Computed values

| Crystal | Symmetry | Functional | Remark | ω_p ∥ c [eV] | out-of-plane (c-axis) ρλ product [10⁻¹⁶ Ω m²] |
|---|---|---|---|---|---|
| Ti2CAs | R-3m | LDA | doubtful | 1.748 | 49.31 |